Calculated properties

Calculations on RbZnVO4 in P31c with r2SCAN yield a cell volume (Z = 2) of 240.7 Å³.